According to r²SCAN+rVV10, Ba3GeTe4 (space group Pmn21) has a minimum germanium–tellurium bond distance d_min of 2.76 Å and a minimum barium–tellurium bond distance d_min of 3.43 Å. At the r2SCAN level, B2IrMo2 (space group P4/mbm, #127) shows a shortest B–B distance of 1.81 Å, a minimum iridium–boron bond distance d_min of 2.21 Å and a minimum molybdenum–boron bond distance d_min of 2.44 Å. According to r²SCAN+U, AgCl5KPu (space group C2/c, #15) has a minimum silver–chlorine bond distance d_min of 2.56 Å, a minimum plutonium–chlorine bond distance d_min of 2.71 Å and a minimum potassium–chlorine bond distance d_min of 3.12 Å. According to r2SCAN, TiCuZn2 (space group P4/mmm) has a minimum copper–zinc bond distance d_min of 2.53 Å and a minimum titanium–zinc bond distance d_min of 2.78 Å. According to r2SCAN, LiMoO6V (space group Cm, #8) has a minimum vanadium–oxygen bond distance d_min of 1.62 Å, a minimum molybdenum–oxygen bond distance d_min of 1.70 Å and a minimum lithium–oxygen bond distance d_min of 2.00 Å. According to r2SCAN, Ga4HfNb2 (space group I4/mmm, #139) has a shortest Ga–Ga distance of 2.57 Å, a minimum niobium–gallium bond distance d_min of 2.74 Å and a minimum hafnium–gallium bond distance d_min of 2.81 Å. At the r2SCAN level, CuNiPt2 (space group R-3m, #166) shows a minimum nickel–platinum bond distance d_min of 2.61 Å and a minimum platinum–copper bond distance d_min of 2.65 Å. According to r2SCAN, Ir5PtS8 (space group F-43m, #216) has a minimum iridium–sulfur bond distance d_min of 2.28 Å and a minimum platinum–sulfur bond distance d_min of 2.32 Å. According to r2SCAN, Zr2ZnGa (space group P21/m) has a minimum zinc–gallium bond distance d_min of 2.56 Å and a minimum zirconium–zinc bond distance d_min of 2.82 Å. At the r²SCAN+rVV10 level, Bi2Pb2S3Se2 (space group P-3m1, #164) shows a minimum bismuth–selenium bond distance d_min of 2.85 Å and a minimum lead–sulfur bond distance d_min of 2.95 Å. At the r2SCAN level, As2NiPdSr (space group I4/mmm, #139) shows a minimum nickel–arsenic bond distance d_min of 2.38 Å, a minimum palladium–arsenic bond distance d_min of 2.62 Å and a minimum strontium–arsenic bond distance d_min of 3.21 Å. At the r²SCAN+rVV10 level, C12H6N2O9Re2 (space group P-1, #2) shows a minimum nitrogen–hydrogen bond distance d_min of 1.01 Å, a minimum carbon–hydrogen bond distance d_min of 1.09 Å, a minimum carbon–oxygen bond distance d_min of 1.14 Å, a minimum carbon–nitrogen bond distance d_min of 1.33 Å and a minimum rhenium–carbon bond distance d_min of 1.90 Å. According to r2SCAN, FeIr6Ga5 (space group Immm) has a minimum iridium–gallium bond distance d_min of 2.59 Å and a minimum iron–iridium bond distance d_min of 2.62 Å. According to r²SCAN+rVV10, KPaRb2S4 (space group P2/m, #10) has a minimum protactinium–sulfur bond distance d_min of 2.55 Å, a minimum potassium–sulfur bond distance d_min of 3.10 Å and a minimum rubidium–sulfur bond distance d_min of 3.21 Å. According to r2SCAN, CuAlZrS4 (space group Imma) has a minimum copper–sulfur bond distance d_min of 2.29 Å, a minimum aluminum–sulfur bond distance d_min of 2.43 Å and a minimum zirconium–sulfur bond distance d_min of 2.55 Å. According to r2SCAN, Ca2YZn (space group P4mm, #99) has a minimum yttrium–zinc bond distance d_min of 3.02 Å, a minimum calcium–zinc bond distance d_min of 3.21 Å and a shortest Ca–Ca distance of 3.66 Å. According to r2SCAN, Na3LiBe2H8 (space group P-3m1) has a minimum beryllium–hydrogen bond distance d_min of 1.40 Å, a minimum lithium–hydrogen bond distance d_min of 1.93 Å and a minimum sodium–hydrogen bond distance d_min of 2.16 Å. At the r2SCAN level, AlIrSi2Sr (space group I-4m2, #119) shows a minimum aluminum–silicon bond distance d_min of 2.48 Å, a minimum iridium–silicon bond distance d_min of 2.48 Å and a minimum strontium–silicon bond distance d_min of 3.16 Å. At the r2SCAN level, Ni3Pt2Ti4 (space group C2/m, #12) shows a minimum titanium–nickel bond distance d_min of 2.53 Å and a minimum titanium–platinum bond distance d_min of 2.63 Å. At the r²SCAN+rVV10 level, C14H13IN2PdS (space group P-1, #2) shows a minimum hydrogen–carbon bond distance d_min of 1.08 Å, a shortest N–N distance of 1.27 Å, a minimum nitrogen–carbon bond distance d_min of 1.37 Å, a shortest C–C distance of 1.38 Å, a minimum carbon–sulfur bond distance d_min of 1.78 Å and a minimum nitrogen–palladium bond distance d_min of 1.99 Å. According to r2SCAN, La2Pd6Sn (space group P-3m1, #164) has a minimum palladium–tin bond distance d_min of 2.65 Å and a minimum lanthanum–palladium bond distance d_min of 3.01 Å. According to r²SCAN+rVV10, Cs2CeS2Br2 (space group I4/mmm) has a minimum cerium–sulfur bond distance d_min of 2.66 Å, a minimum cerium–bromine bond distance d_min of 2.93 Å and a minimum cesium–bromine bond distance d_min of 3.63 Å. According to r2SCAN, Ga3Mg2Pd2 (space group C2/m, #12) has a minimum palladium–gallium bond distance d_min of 2.52 Å and a minimum magnesium–palladium bond distance d_min of 2.69 Å. At the r2SCAN level, In5Mg5Sr2 (space group Pmmm, #47) shows a minimum magnesium–indium bond distance d_min of 2.97 Å, a shortest In–In distance of 3.10 Å and a minimum strontium–indium bond distance d_min of 3.50 Å.